Tl(HF)2(AsF6)F2 in P2_1/c
functional: r²SCAN+rVV10
in-plane conduction-band effective mass: 0.52 mₑ
me* (DOS): 0.96 mₑ
Nc at 300 K: 2.4e+19 cm⁻³
energy separation to the next conduction band: 0.00 eV
hole mass: 1.8 mₑ
hole eff. mass (in-plane): 1.2 mₑ

Mg2SnTe3 in P-3m1
functional: PBEsol
elastic tensor component C33: 78.05 GPa
elastic tensor component C44: 33.68 GPa
ν_VRH: 0.265
polycrystalline P-wave velocity: 3.922 km s⁻¹
polycrystalline transverse sound velocity: 2.217 km s⁻¹
Debye temperature from elastic constants: 242.6 K

a-Si0.81Li0.12B0.07O1.78
functional: r²SCAN+rVV10
remark: a learned potential made the glass
density d: 2.25 g/cc

InSnCu2 in P-3m1, P-3m1 order with 75% unlike pairs
functional: BEEF-vdW
remark: doubtful: it includes the strain energy of another functional's geometry
formation energy from the elements: 0.05 eV/atom

BaSrMgTe3 in Pnma
functional: r²SCAN+rVV10
one-dimensional r.m.s. amplitude of vibration of barium atoms at 0 K: 0.042 Å
one-dimensional r.m.s. amplitude of vibration of strontium atoms at 0 K: 0.049 Å
one-dimensional r.m.s. amplitude of vibration of magnesium atoms at 0 K: 0.061 Å
one-dimensional r.m.s. amplitude of vibration of tellurium atoms at 0 K: 0.042 Å

orthorhombic Sr2Si in Pnma
functional: r2SCAN
one-dimensional r.m.s. amplitude of vibration of strontium atoms at 0 K: 0.049 Å
one-dimensional r.m.s. amplitude of vibration of silicon atoms at 0 K: 0.060 Å

V4O3F9 in P1
functional: HSE06
calculated smallest direct band-gap energy Eg,dir: 2.64 eV

HfZrCSe in P-6m2
functional: r2SCAN
cell volume per atom: 16.2 Å^3/atom